First-principles data

DFT (r2SCAN) gives LaTa3O6 [Immm] a cell volume (40 atoms) of 507.6 Å³. CHGNet 0.3.0 (machine-learned potential) predicts that LuAu2In [Fm-3m] has a cell volume of 331.5 Å³ and a number of formula units Z of 4. DFT (PBEsol) gives B2 nickel monoaluminide a cell volume of 23.44 Å³ and a number of formula units Z of 1. PET-OMat-S (machine-learned potential) gives ordered Co2AlSi0.5Ge1.5 [Cm] a cell volume of 267.5 Å³ and a number of atoms in the cell of 20.